First-principles data

strontium indium sulfide (Fddd, #70), $\mathrm{Sr_{In}}$ defect, 32h site at (0.09, 0, 0.95) by r2SCAN+rVV10 with HSE06 band edges (remark: further charges may be stable) -> zero phonon line (electron capture at charge 0) 2.19 eV, relaxation energy (electron capture at charge 0) 0.69 eV, mean phonon energy (electron capture at charge 0) 31 meV, lower bound on the Huang Rhys factor (electron capture at charge 0) 21.9, classical barrier to nonradiative capture (electron capture at charge 0) 0.83 eV, emission peak if radiative (electron capture at charge 0) 1.51 eV
Ag1 Nb1 Rb2 S4 (Fddd, #70), $\mathrm{V_{Nb}}$ defect by r2SCAN+rVV10 with HSE06 band edges (remark: further charges may be stable) -> zero phonon line (hole capture at charge 0) 1.63 eV, relaxation energy (hole capture at charge 0) 1.30 eV, mean phonon energy (hole capture at charge 0) 12 meV, lower bound on the Huang Rhys factor (hole capture at charge 0) 108.7, classical barrier to nonradiative capture (hole capture at charge 0) 0.02 eV
scheelite-type barium molybdate (I4$_1$/a, #88), $\mathrm{La_{Ba}}$ defect by r2SCAN with HSE06 band edges (remark: further charges may be stable) -> zero phonon line (hole capture at charge 0) 4.24 eV, relaxation energy (hole capture at charge 0) 1.07 eV, mean phonon energy (hole capture at charge 0) 77 meV, lower bound on the Huang Rhys factor (hole capture at charge 0) 13.9, classical barrier to nonradiative capture (hole capture at charge 0) 2.34 eV, emission peak if radiative (hole capture at charge 0) 3.17 eV
Ag1 Al1 Mg2 Te4 (I$\bar{4}$2m, #121), $\mathrm{V_{Ag}}$ defect by r2SCAN+rVV10 with HSE06 band edges (remark: further charges may be stable) -> zero phonon line (electron capture at charge 0) 2.28 eV, relaxation energy (electron capture at charge 0) 0.39 eV, mean phonon energy (electron capture at charge 0) 23 meV, lower bound on the Huang Rhys factor (electron capture at charge 0) 17.4, classical barrier to nonradiative capture (electron capture at charge 0) 2.25 eV, emission peak if radiative (electron capture at charge 0) 1.88 eV
AgScS2 (P-3m1), Ag on Sc's site by r2SCAN with HSE06 band edges (remark: further charges may be stable) -> zero phonon line (electron capture at charge -1) 1.14 eV, relaxation energy (electron capture at charge -1) 0.26 eV, mean phonon energy (electron capture at charge -1) 29 meV, classical barrier to nonradiative capture (electron capture at charge -1) 0.77 eV, emission peak if radiative (electron capture at charge -1) 0.89 eV, emission width at 300 K (electron capture at charge -1) 0.28 eV
lithium hafnate (C2/c, #15), $\mathrm{F_{O}}$ defect, 8f lattice site located at 0.23, 0.42, 0.51 by r2SCAN with HSE06 band edges (remark: further charges may be stable) -> zero phonon line (hole capture at charge 0) 5.34 eV, relaxation energy (hole capture at charge 0) 1.37 eV, mean phonon energy (hole capture at charge 0) 65 meV, lower bound on the Huang Rhys factor (hole capture at charge 0) 21.2, classical barrier to nonradiative capture (hole capture at charge 0) 2.89 eV, emission peak if radiative (hole capture at charge 0) 3.97 eV
Hg1 S3 Zn2 (Fdd2, #43), $\mathrm{V_{Hg}}$ defect by r2SCAN with HSE06 band edges -> zero phonon line (electron capture at charge -1) 1.29 eV, relaxation energy (electron capture at charge -1) 0.36 eV, mean phonon energy (electron capture at charge -1) 24 meV, lower bound on the Huang Rhys factor (electron capture at charge -1) 14.8, classical barrier to nonradiative capture (electron capture at charge -1) 0.60 eV, emission peak if radiative (electron capture at charge -1) 0.93 eV
β-germanium diselenide (P2$_1$/c, #14), $\mathrm{V_{Ge}}$ defect, 4e site (0.17, 0.15, 0.28) by r2SCAN+rVV10 with HSE06 band edges (remark: further charges may be stable) -> zero phonon line (hole capture at charge -2) 1.71 eV, relaxation energy (hole capture at charge -2) 0.53 eV, mean phonon energy (hole capture at charge -2) 10 meV, lower bound on the Huang Rhys factor (hole capture at charge -2) 53.6, classical barrier to nonradiative capture (hole capture at charge -2) 0.67 eV, emission peak if radiative (hole capture at charge -2) 1.18 eV
barium triselenide (P$\bar{4}$2$_1$m, #113), $\mathrm{F_{Se}}$ defect, 4e site (0.19, 0.69, 0.48) by r2SCAN+rVV10 with HSE06 band edges -> zero phonon line (electron capture at charge 0) 1.19 eV, relaxation energy (electron capture at charge 0) 0.34 eV, mean phonon energy (electron capture at charge 0) 19 meV, lower bound on the Huang Rhys factor (electron capture at charge 0) 18.3, classical barrier to nonradiative capture (electron capture at charge 0) 0.53 eV, emission peak if radiative (electron capture at charge 0) 0.85 eV
cadmium telluride, $\mathrm{As_{Te}}$ defect by DD-RSH-CAM (remark: further charges may be stable) -> zero phonon line (electron capture at charge 0) 1.51 eV, relaxation energy (electron capture at charge 0) 0.25 eV, mean phonon energy (electron capture at charge 0) 18 meV, lower bound on the Huang Rhys factor (electron capture at charge 0) 14.1, classical barrier to nonradiative capture (electron capture at charge 0) 1.58 eV, emission peak if radiative (electron capture at charge 0) 1.26 eV
zinc telluride, $\mathrm{Cr_{Zn}}$ defect by HSE -> zero phonon line (hole capture at charge -1) 1.29 eV, relaxation energy (hole capture at charge -1) 0.13 eV, emission peak if radiative (hole capture at charge -1) 1.16 eV, emission width at 300 K (hole capture at charge -1) 0.19 eV
N3 V1 Zn2 (Cmc2$_1$, #36), $\mathrm{Zn_{N}}$ defect, 4a (0, 0.35, 0.85) by r2SCAN with HSE06 band edges (remark: further charges may be stable) -> zero phonon line (electron capture at charge +3) 1.44 eV, relaxation energy (electron capture at charge +3) 0.27 eV, mean phonon energy (electron capture at charge +3) 69 meV, classical barrier to nonradiative capture (electron capture at charge +3) 1.25 eV, emission peak if radiative (electron capture at charge +3) 1.17 eV, emission width at 300 K (electron capture at charge +3) 0.35 eV
C1 Ho2 N6 Si4 (P2$_1$/c, #14), $\mathrm{V_{Ho}}$ defect, 4e site (0.17, 0.07, 0.91) by r2SCAN with HSE06 band edges -> zero phonon line (electron capture at charge -2) 2.61 eV, relaxation energy (electron capture at charge -2) 0.69 eV, mean phonon energy (electron capture at charge -2) 77 meV, lower bound on the Huang Rhys factor (electron capture at charge -2) 9.0, classical barrier to nonradiative capture (electron capture at charge -2) 1.34 eV, emission peak if radiative (electron capture at charge -2) 1.92 eV
tungsten oxytetrabromide (I4, #79), $\mathrm{Tb_{W}}$ defect by r2SCAN+rVV10 with HSE06 band edges (remark: further charges may be stable) -> zero phonon line (hole capture at charge -2) 1.43 eV, relaxation energy (hole capture at charge -2) 0.69 eV, mean phonon energy (hole capture at charge -2) 7 meV, lower bound on the Huang Rhys factor (hole capture at charge -2) 94.2, classical barrier to nonradiative capture (hole capture at charge -2) 0.20 eV, emission peak if radiative (hole capture at charge -2) 0.74 eV
Al2 Ca2 O9 Sn2 (Pbcn, #60), $\mathrm{V_{Sn}}$ defect by r2SCAN with HSE06 band edges -> zero phonon line (electron capture at charge +1) 2.86 eV, relaxation energy (electron capture at charge +1) 1.34 eV, mean phonon energy (electron capture at charge +1) 54 meV, lower bound on the Huang Rhys factor (electron capture at charge +1) 24.7, classical barrier to nonradiative capture (electron capture at charge +1) 0.43 eV, emission peak if radiative (electron capture at charge +1) 1.51 eV
C$_7$H$_{10}$N$_2$ (P2$_1$/c, #14), $\mathrm{V_{H}}$ defect, 4e site (0.4, 0.13, 0.51) by r2SCAN+rVV10 with HSE06 band edges (remark: further charges may be stable) -> zero phonon line (electron capture at charge 0) 2.41 eV, relaxation energy (electron capture at charge 0) 0.52 eV, mean phonon energy (electron capture at charge 0) 99 meV, classical barrier to nonradiative capture (electron capture at charge 0) 1.69 eV, emission peak if radiative (electron capture at charge 0) 1.88 eV, emission width at 300 K (electron capture at charge 0) 0.55 eV
calcium orthostannate (Pbam, #55), $\mathrm{Sn_{i}}$ defect by DD-RSH-CAM (remark: further charges may be stable) -> zero phonon line (hole capture at charge +3) 3.63 eV, relaxation energy (hole capture at charge +3) 1.95 eV, mean phonon energy (hole capture at charge +3) 53 meV, lower bound on the Huang Rhys factor (hole capture at charge +3) 36.9, classical barrier to nonradiative capture (hole capture at charge +3) 0.36 eV, emission peak if radiative (hole capture at charge +3) 1.68 eV
Zn2Si2AsP3 (C2), P vacancy, site 2b at 0 0.74 0.5 by r2SCAN with HSE06 band edges -> zero phonon line (electron capture at charge +1) 0.99 eV, relaxation energy (electron capture at charge +1) 0.19 eV, mean phonon energy (electron capture at charge +1) 34 meV, classical barrier to nonradiative capture (electron capture at charge +1) 0.84 eV, emission peak if radiative (electron capture at charge +1) 0.80 eV, emission width at 300 K (electron capture at charge +1) 0.25 eV
S1 Se2 Zn3 (Cc, #9), $\mathrm{F_{S}}$ defect by r2SCAN with HSE06 band edges -> zero phonon line (hole capture at charge -1) 1.73 eV, relaxation energy (hole capture at charge -1) 0.72 eV, emission peak if radiative (hole capture at charge -1) 1.01 eV, emission width at 300 K (hole capture at charge -1) 0.47 eV
CuAlGeS4 (I-4), Cr on Cu's site by r2SCAN with HSE06 band edges (remark: further charges may be stable) -> zero phonon line (electron capture at charge +1) 1.58 eV, relaxation energy (electron capture at charge +1) 0.25 eV, mean phonon energy (electron capture at charge +1) 33 meV, lower bound on the Huang Rhys factor (electron capture at charge +1) 7.5, classical barrier to nonradiative capture (electron capture at charge +1) 1.76 eV, emission peak if radiative (electron capture at charge +1) 1.33 eV
iridium trifluoride (R$\bar{3}$c, #167), $\mathrm{V_{F}}$ defect by r2SCAN with HSE06 band edges (remark: further charges may be stable) -> zero phonon line (hole capture at charge -1) 1.62 eV, relaxation energy (hole capture at charge -1) 0.17 eV, mean phonon energy (hole capture at charge -1) 38 meV, lower bound on the Huang Rhys factor (hole capture at charge -1) 4.5, classical barrier to nonradiative capture (hole capture at charge -1) 3.11 eV, emission peak if radiative (hole capture at charge -1) 1.45 eV
Ge1 O6 Sb1 Sc1 (P4$_2$nm, #102), $\mathrm{Mg_{Sc}}$ defect by r2SCAN with HSE06 band edges (remark: further charges may be stable) -> zero phonon line (electron capture at charge 0) 2.97 eV, relaxation energy (electron capture at charge 0) 1.19 eV, mean phonon energy (electron capture at charge 0) 58 meV, lower bound on the Huang Rhys factor (electron capture at charge 0) 20.5, classical barrier to nonradiative capture (electron capture at charge 0) 0.67 eV, emission peak if radiative (electron capture at charge 0) 1.78 eV
perovskite bismuth indate (Pna2$_1$, #33), $\mathrm{In_{i}}$ defect by r2SCAN with HSE06 band edges (remark: further charges may be stable) -> zero phonon line (hole capture at charge +1) 2.34 eV, relaxation energy (hole capture at charge +1) 0.76 eV, mean phonon energy (hole capture at charge +1) 51 meV, lower bound on the Huang Rhys factor (hole capture at charge +1) 14.9, classical barrier to nonradiative capture (hole capture at charge +1) 0.81 eV, emission peak if radiative (hole capture at charge +1) 1.57 eV
ordered Mg$_{0.5}$Hg$_{0.5}$O (R$\bar{3}$m, #166), $\mathrm{V_{O}}$ defect by r2SCAN with HSE06 band edges (remark: further charges may be stable) -> zero phonon line (electron capture at charge +1) 1.80 eV, relaxation energy (electron capture at charge +1) 0.42 eV, mean phonon energy (electron capture at charge +1) 46 meV, lower bound on the Huang Rhys factor (electron capture at charge +1) 9.1, classical barrier to nonradiative capture (electron capture at charge +1) 1.15 eV, emission peak if radiative (electron capture at charge +1) 1.39 eV